Calculated properties

When Cr2Ir2C in R-3m is calculated with r2SCAN, the density is 14.58 g/cm³, the energy above competing phases is 123 meV/atom, the cohesive energy is 5.84 eV/atom and the states at Fermi level is 0.58 per eV per atom.